Calculated properties

monoclinic SnZr<sub>2</sub>O<sub>6</sub> (space group C2/m) / PBE0 / total spin moment 0.00 μB/formula unit
Ba2LuTaO6 (space group Fm-3m) / DFT (r2SCAN) / total spin moment 0.00 μB/formula unit